TiTaSbO₆ (space group P1̄) by DFT-r2SCAN -> conduction-band density-of-states effective mass 8.7 mₑ, effective density of states in the conduction band at 300 K 6.5e+20 cm^-3, energy separation between the two lowest conduction bands 0.01 eV, valence-band hole effective mass 1.3 mₑ, density-of-states mass m_d* for holes 2.7 mₑ, effective density of states at the valence band edge at 300 K 1.1e+20 cm^-3